formula, symmetry, method, result
TeSeO₄, Ima2, DFT (PBEsol), unit cell volume (24 atoms) 368.4 Å³
Mg₃Pt₄Al, I4/mmm, DFT (PBEsol), unit cell volume (16 atoms) 240.1 Å³; volume per atom 15.00 Å³